Calculated properties

When holes in Ag3P11 (No. 8) is calculated with r2SCAN + spin-orbit coupling (remark: The undoped crystal's own electrons and holes change the coefficient by 10 μV/K or more up to 10¹⁸ per cm³ at 900 K, and the second set's often at heavier doping and lower temperature too. Those values hang on the gap, and on giving electrons and holes the same relaxation time. r2SCAN usually makes a gap too narrow. HSE06 gives these bands a gap of 1.44 eV), the Seebeck coefficient (1e+18 cm⁻³ doping, 300 K) is 377 μV K⁻¹, the Seebeck coefficient (1e+19 cm⁻³ doping, 300 K) is 190 μV K⁻¹, the Seebeck coefficient (1e+20 cm⁻³ doping, 300 K) is 59 μV K⁻¹ and the Seebeck coefficient (1e+21 cm⁻³ doping, 300 K) is 29 μV K⁻¹.